DFT results

- La₂InN₃ in #15: DFT-r2SCAN volume of the unit cell 834.7 Å³, number of formula units Z 8
- MoIn₁₅As₁₆ in #42: r2SCAN+rVV10 unit cell volume (Z = 4) 3580 Å³, volume per atom 27.97 Å³
- RuCo₃Si₄ in #146: PET-OMat-S (machine-learned potential) unit cell volume (hexagonal axes) 276.2 Å³, number of atoms in the cell 24
- berdesinskiite (TiV₂O₅): r2SCAN+U unit cell volume 336.3 Å³, number of atoms in the cell 32, volume per atom 10.51 Å³